DFT results

BiNbTe4 (space group No. 11) by PET-MAD-S 1.6 (machine-learned potential) → unit-cell volume 380.7 Å³, number of formula units Z 2
Sn2(BF4)F3 (space group No. 37) by r2SCAN+rVV10 → conventional cell volume (40 atoms) 586.8 Å³
La2Pt5Si2 (space group No. 123) by HSE06 → unit cell volume 166.6 Å³, number of atoms in the cell 9
NiAsTe4 (space group P2/m) by r2SCAN+rVV10 → volume of the conventional unit cell 156.2 Å³, number of formula units Z 1
Si7C3Ge4 (space group No. 44) by GFN1-xTB (tight binding) → unit-cell volume 479.2 Å³, number of atoms in the cell 28
K3Si3B2O10Cl (space group No. 1) by r²SCAN → unit cell volume 260.7 Å³, number of atoms in the cell 19
Hg2Cd2S2TeSe (space group No. 1) by Stillinger-Weber (force field) → volume of the conventional unit cell (24 atoms) 665.4 Å³
MnCoPd3Fe3 (space group No. 115) by PBEsol → unit cell volume 103.8 Å³, number of atoms in the cell 8
gold dioxide (AuO2) (space group No. 227) by PET-OMat-S (machine-learned potential) → unit cell volume 812.3 Å³, number of formula units Z 16, volume per atom 16.92 Å³
Ba2ZnZrS5 (space group No. 2) by r²SCAN → unit-cell volume 457.9 Å³, number of atoms in the cell 18
Ti3Ir2Pt (space group No. 123) by HISS+SOC → unit cell volume 88.95 Å³, number of atoms in the cell 6
C9H6N2O2S (space group P-1) by r2SCAN+rVV10 → cell volume 418.8 Å³, number of formula units Z 2
PdPt3GeSi (space group Pmma) by PBE → unit cell volume (Z = 2) 185.2 Å³
BeZn3S4 (space group No. 215) by PBEsol → volume of the conventional unit cell (8 atoms) 142.9 Å³
LaPtZn2Si (space group No. 44) by r²SCAN → unit-cell volume (Z = 2) 187.6 Å³
Rh4CuAg4 (space group No. 44) by r²SCAN → cell volume 270.8 Å³, number of atoms in the cell 18
HfSnO4 (space group No. 65) by PBE → cell volume 152.5 Å³, number of formula units Z 2
LiCl3 (space group No. 166) by MACE-MPA-0+D3(BJ) (machine-learned potential) → cell volume (hexagonal axes, 12 atoms) 272.1 Å³, volume per atom 22.67 Å³
BaMnPbAs (space group No. 44) by PBE → volume of the conventional unit cell (16 atoms) 458.6 Å³, volume per atom 28.66 Å³
WSnPt2S8 (space group No. 12) by r²SCAN → volume of the conventional unit cell 520.5 Å³, number of formula units Z 2
YPdAu4 (space group R3m) by PBEsol → volume of the conventional unit cell (hexagonal axes) 331.8 Å³, number of formula units Z 3
LiNO3 (space group R-3c) by r²SCAN → conventional cell volume (hexagonal axes) 283.2 Å³, number of atoms in the cell 30
elemental selenium (Se) (space group No. 152) by PBE (remark: doubtful: it relaxed to a cell whose proportions differ from the given one's by over 8%) → unit-cell volume 87.04 Å³, number of atoms in the cell 3
Cs4MgP2 (space group No. 166) by r2SCANh → volume of the conventional unit cell (hexagonal axes) 970.2 Å³, number of formula units Z 3
Cs2ThF6 (space group Immm) by r²SCAN → cell volume (18 atoms) 391.9 Å³
BaSrInVO6 (space group No. 216) by PET-OMat-S (machine-learned potential) → volume of the conventional unit cell (Z = 4) 541.2 Å³
Li2GeSiO2N2 (space group No. 31) by HSE06 → unit cell volume 162.6 Å³, number of formula units Z 2, volume per atom 10.16 Å³
AlGeTe3 (space group P-31m) by LDA → unit cell volume (Z = 2) 285.8 Å³, volume per atom 28.58 Å³
BaZnIn3 (space group No. 119) by PET-MAD-S 1.6 (machine-learned potential) → unit cell volume 277.9 Å³, number of atoms in the cell 10
C7H9NO2S (space group No. 1) by r2SCAN+D3(BJ) → cell volume V (Z = 2) 377.5 Å³, volume per atom 9.436 Å³
Na2PdS2 (space group No. 36) by r²SCAN → conventional cell volume (Z = 4) 396.6 Å³
AuScTe2 (space group No. 122) by PET-MAD-S 1.6+D3(BJ) (machine-learned potential) → volume of the unit cell (Z = 4) 519.7 Å³